Calculated properties

* Sn3CuPd4Sr2 (space group P-4m2): r2SCAN absorption cross section per particle volume (C_abs/V) for a small sphere immersed in water, 400 to 700 nm 33 μm²/μm³, absorption cross section per particle volume (C_abs/V) for a small sphere immersed in water, 700 to 1350 nm 5.4 μm²/μm³
* L12 Pt3Pb (space group Pm-3m): OFR2 formation energy from the elements -0.11 eV atom⁻¹